Simulation summary

[PBEsol] tetragonal intermetallic FeCd2Ag (space group P4/mmm) (remark: another spin order may be lower): total spin moment = 2.41 μB/formula unit
[r2SCAN] BaB2O4 (space group R3c): total spin moment = 0.00 μB/formula unit